## hcp indium (space group #194)
HSE06 hybrid DFT results
unit cell volume: 53.85 Å³
number of atoms in the cell: 2

## calcium oxide CaO3 (space group #41)
DFT (PBEsol) results
unit cell volume: 191.5 Å³
number of formula units Z: 4